GGA-PBEsol run on CsNa3Cl4 (space group Pm-3m, #221) finished: average ε∞ = 2.518, static refractive index n(0) averaged over directions = 1.587, extraordinary minus ordinary refractive index = 0.000
r²SCAN run on Pb2GaNbO6 (space group R3m, #160) finished: net magnetization = 0.0 μB/atom
HSE run on CsHgScSe3 (space group P21/m) finished: calculated min. direct gap = 1.96 eV
HSE run on Th3P4-type Th3Sb4 finished: calculated min. direct gap = 0.58 eV